{"formula": "tantalum monophosphide", "sg": "P2_1/m", "xc": "r2SCAN", "remark": "doubtful: the differences between the cells may be largely numerical noise or rounding", "unit cell volume [Å³]": 62.14, "number of formula units Z": 2, "volume per atom [Å³]": 15.54}